Simulation summary

formula  symmetry  theory  remark  result
Ba1 Br5 Cs1 Zn1  C2/c  r²SCAN+rVV10  -  distance to the next valence band 0.00 eV
CsUF6  R-3  r²SCAN+U  -  shear modulus 7.0 GPa; Young's modulus 18.0 GPa; Poisson ratio 0.29; density 5.23 g/cm³; hydrostatic bulk modulus 14.0 GPa; universal anisotropy index 4.6
Sb1 Sc2 Te1 (10-11) surface  P63/mmc  r2SCAN  -  surface energy 0.81 J/m2
Ge2 Ni9 W1  P4/mmm  r2SCAN  -  electrons per atom (filled shells, W 5d) 5.0; band centre from the Fermi level (filled shells, W 5d) -4.24 eV; electrons per atom (filled shells, Ni 3d) 8.9; band centre from the Fermi level (filled shells, Ni 3d) -2.47 eV; electrons per atom (filled shells, Ge 4s) 1.5; band centre from the Fermi level (filled shells, Ge 4s) -10.17 eV
Ba3 Si2 Sr1  Pmc21  r2SCAN  -  energy above hull 34 meV/atom; cohesive energy 3.30 eV/atom; density 4.10 g/cm³
Cs3 I4 Re3 S4  Fm-3m  r²SCAN and r²SCAN+rVV10  -  electronic permittivity 3.95; ionic permittivity 1.98; refractive index 1.99; birefringence 0.000; reflectance below the gap 0.109; electronic polarisability 58.4 Å³ per formula unit
Ag3 Cd2 O6 Pu1  C2/m  r²SCAN+U  -  sizes of spin moments (with spin-orbit coupling, Pu) 2.67 μB
Ag1 Cl6 Cu1 Na1 Sc1  R3  AM05  doubtful  electron effective mass 2.97 m_e